First-principles data

According to DFT-r2SCAN, PdSiSb in P2₁/c, monoclinic has an electrons per atom (filled shells, Pd 4d) of 9.2, a band centre from the Fermi level (filled shells, Pd 4d) of -4.42 eV, an electrons per atom (filled shells, Si 3p) of 2.6, a band centre from the Fermi level (filled shells, Si 3p) of -3.58 eV, an electrons per atom (filled shells, Sb 5s) of 1.7 and a band centre from the Fermi level (filled shells, Sb 5s) of -9.45 eV.
At the r2SCAN+rVV10 level, the thallium scandium protactinium telluride Tl₄Sc₃PaTe₈ in R3̄m, rhombohedral shows an electrons per atom (filled shells, Pa 5f) of 1.9, a band centre from the Fermi level (filled shells, Pa 5f) of -0.91 eV, an electrons per atom (filled shells, Te 5s) of 1.7, a band centre from the Fermi level (filled shells, Te 5s) of -11.84 eV, an electrons per atom (filled shells, Te 5p) of 4.5 and a band centre from the Fermi level (filled shells, Te 5p) of -3.35 eV.
According to DFT-r2SCAN, the Ca-Cu-In compound CaCu₂In₄ in Pnma, orthorhombic has an electrons per atom (filled shells, Cu 3d) of 9.7, a band centre from the Fermi level (filled shells, Cu 3d) of -3.26 eV, an electrons per atom (filled shells, In 5s) of 1.2, a band centre from the Fermi level (filled shells, In 5s) of -5.54 eV, an electrons per atom (filled shells, In 5p) of 2.3 and a band centre from the Fermi level (filled shells, In 5p) of -3.00 eV.
At the r2SCAN+rVV10 level, C₆H₈N₂OS in P2₁/c, monoclinic shows an electrons per atom (filled shells, N 2p) of 3.4, a band centre from the valence band top (filled shells, N 2p) of -5.68 eV, an electrons per atom (filled shells, S 3p) of 4.4 and a band centre from the valence band top (filled shells, S 3p) of -1.26 eV.
According to DFT-r2SCAN, the barium mercury technetium fluoride BaHg₂TcF₈ in P1̄, triclinic has an electrons per atom (filled shells, F 2p) of 5.7 and a band centre from the valence band top (filled shells, F 2p) of -3.94 eV.
According to DFT-r2SCAN, the copper gold germanide Cu₅AuGe₂ in I4/mmm, tetragonal has an electrons per atom (filled shells, Cu 3d) of 9.8, a band centre from the Fermi level (filled shells, Cu 3d) of -3.19 eV, an electrons per atom (filled shells, Au 5d) of 9.6, a band centre from the Fermi level (filled shells, Au 5d) of -5.68 eV, an electrons per atom (filled shells, Ge 4s) of 1.6 and a band centre from the Fermi level (filled shells, Ge 4s) of -8.90 eV.
According to DFT-r2SCAN, RaY2Si2S8 in Cc has an electrons per atom (filled shells, Y 4d) of 1.6, an electrons per atom (filled shells, Si 3p) of 2.2, an electrons per atom (filled shells, S 3p) of 4.8 and a band centre from the valence band top (filled shells, S 3p) of -2.10 eV.
According to DFT-r2SCAN, the sodium neptunium oxide NaNpO₄ in Cmmm, orthorhombic has an electrons per atom (filled shells, Np 6d) of 1.7, a band centre from the valence band top (filled shells, Np 6d) of -3.50 eV, an electrons per atom (filled shells, Np 5f) of 3.6, a band centre from the valence band top (filled shells, Np 5f) of -2.14 eV, an electrons per atom (filled shells, O 2p) of 4.4 and a band centre from the valence band top (filled shells, O 2p) of -2.36 eV.